We ran r2SCAN+rVV10 on the TaS₂/single-layer HfS₂ contact and found that its energy per unit area to separate the interface into unrelaxed slabs is 0.254 J/m^2, its interface distance d is 3.30 Å, its contact work function is 6.14 eV and its vacuum-level shift ΔE_vac upon sheet adsorption is -0.0691 eV.
When Sb₂Te₃ in P3̄m1 (temperature: 300) is calculated with Boltzmann equation in r2SCAN+rVV10, the orientation-averaged phonon thermal conductivity at 300 K from r²SCAN Boltzmann transport calculations is 1.70 W/m·K, the worst-direction phonon thermal conductivity k_ph at 300 K (Boltzmann transport, r2SCAN) is 0.55 W/m·K, the κ_L,max/κ_L,min at 300 K (r2SCAN, BTE) is 4.12, the r2SCAN Boltzmann-equation mean phonon linewidth relative to frequency at 300 K is 3.25 % and the wave-like tunneling fraction of the lattice thermal conductivity at 300 K from the Boltzmann transport equation with r2SCAN is 7.90 %. Experimentally, Sb2Te3 (R-3m) has a thermal conductivity of 0.04 W/(cm K) (300 K).
We ran DFT-r2SCAN on AlMgY in P6̄2m and found that its unscreened Drude plasma energy is 1.82 eV, its minimum unscreened plasma energy over polarizations is 1.46 eV, its energy of the lowest-lying plasmon is 12.59 eV, its LSPR quality factor −ε′/ε″ (λ = 633 nm) is 0.24, its solar absorptance of an opaque sample is 38 % and its daylight transmission at 10 nm thickness is 20 %.
When NiTiY₂Si₂ in P4̄m2 is calculated with RPA@PBEsol (remark: doubtful: it includes the strain energy of another functional's geometry), the E_f is -0.7 eV/atom.